Calculated properties

Calculations on ordered In₀.₇₅Al₀.₂₅As (P3m1) (-0.75% (0001) biaxial strain) with hybrid DFT (HSE06) yield a volume of 27 Å³/atom.